Computed values

According to DFT-PBEsol, Cs4Ga2H8ClF (I4/mmm) has a cell volume of 724.9 Å³, a number of atoms in the cell of 32 and a volume per atom of 22.65 Å³.
At the DFT-PBEsol level, AgGaTe2 (I-42d) shows a cell volume (Z = 4) of 477.4 Å³ and a volume per atom of 29.84 Å³.
According to DFT-r2SCAN, delafossite AgInO2 (R-3m, #166) has a cell volume (hexagonal axes) of 177.7 Å³ and a number of formula units Z of 3.
According to DFT-r2SCAN, MnPd2Cu5 (Pbam) has a cell volume (16 atoms) of 204.6 Å³.
At the DFT-PBEsol level, InSc2Te (R-3m, #166) shows a cell volume (hexagonal axes, Z = 3) of 291.0 Å³.
At the PET-OMAD-S (machine-learned potential) level, TiZr2C3 (I4/mmm, #139) shows a cell volume (Z = 2) of 142.4 Å³.
According to r²SCAN+rVV10, NbO2 (P21/c) has a cell volume (Z = 4) of 139.7 Å³.
At the rigid-ion Morse (force field) level, Al2CaSrO5 (Cm, #8) shows a cell volume (36 atoms) of 428.3 Å³.
At the AM05 level, Co3V (P6_3/mmc, #194) shows a cell volume of 249.6 Å³ and a number of atoms in the cell of 24.
According to DFT-PBE, ZnCdSeTe (P3m1, #156) has a cell volume of 116.8 Å³ and a number of formula units Z of 1.
According to r²SCAN+rVV10, Rb2AgInAs2 (Ibam) has a cell volume of 684.2 Å³ and a number of formula units Z of 4.
According to DFT-r2SCAN, PbCa (P4/mmm, #123) has a cell volume of 59.13 Å³ and a number of formula units Z of 1.
At the DFT-r2SCAN level, CuRu4Ta3 (Pmmm, #47) shows a cell volume of 120.1 Å³, a number of atoms in the cell of 8 and a volume per atom of 15.01 Å³.
At the mBEEF level, Sr2Mg2HfScPt4 (C222) shows a cell volume of 445.5 Å³ and a number of formula units Z of 2.
According to DFT-r2SCAN, Al10Ni16CsTe2 (P4/mmm, #123) has a cell volume of 406.6 Å³ and a number of formula units Z of 1.
At the r²SCAN+rVV10 level, MnFeSe2 (P-4m2) (remark: doubtful) shows a cell volume of 74.15 Å³ and a number of atoms in the cell of 4.
At the PBE+U level, V2ScRbO7 (P2/c, #13) shows a cell volume of 306.2 Å³, a number of atoms in the cell of 22 and a volume per atom of 13.92 Å³.
According to DFT-HSE06, Ta2O5 (Cmmm, #65) has a cell volume (Z = 2) of 192.2 Å³.
According to r²SCAN+rVV10, Au2Rb6OBr2 (C2/m, #12) has a cell volume (Z = 2) of 867.5 Å³ and a volume per atom of 39.43 Å³.
According to DFT-r2SCAN, Zn3CdMg2Cs4Te8 (C2, #5) has a cell volume (36 atoms) of 1324 Å³ and a volume per atom of 36.78 Å³.
At the DFT-PBEsol level, zinc-blende HgSe (F-43m) shows a cell volume (8 atoms) of 231.3 Å³.
According to MACE-MPA-0 (machine-learned potential), Ni6Pt2Co6FeMn (I-42m, #121) has a cell volume of 376.8 Å³, a number of formula units Z of 2 and a volume per atom of 11.77 Å³.
At the DFT-HSE06 level, AlInCaSe4 (I-4, #82) shows a cell volume (14 atoms) of 418.3 Å³ and a volume per atom of 29.88 Å³.
According to DFT-PBEsol, ZrRb2Cl4Br2 (I4/m, #87) has a cell volume (18 atoms) of 554.3 Å³ and a volume per atom of 30.80 Å³.
According to MACE-MPA-0 (machine-learned potential), SnPbLa2O6 (P4/mmm, #123) has a cell volume of 156.4 Å³ and a number of atoms in the cell of 10.
At the DFT-r2SCAN level, AgRh7Fe8 (Pm-3m, #221) shows a cell volume (Z = 1) of 217.6 Å³ and a volume per atom of 13.60 Å³.
At the HSEsol level, Ta2NbRuN4 (Pmm2) shows a cell volume (8 atoms) of 83.45 Å³.
At the LAK level, defect chalcopyrite HgGa2Se4 (I-4) shows a cell volume of 384.7 Å³ and a number of atoms in the cell of 14.
At the r²SCAN+D3(BJ) level, AgInGeSe4 (I-4) shows a cell volume of 363.8 Å³ and a number of atoms in the cell of 14.
According to DFT-r2SCAN, InCsS2 (R-3m, #166) has a cell volume (hexagonal axes, 12 atoms) of 325.2 Å³.
According to DFT-PBE, TaAgRb2S4 (Fddd, #70) has a cell volume (Z = 8) of 2019 Å³.
According to PET-OMat-S (machine-learned potential), AuSbTe2 (P3m1, #156) has a cell volume of 147.4 Å³, a number of atoms in the cell of 4 and a volume per atom of 36.84 Å³.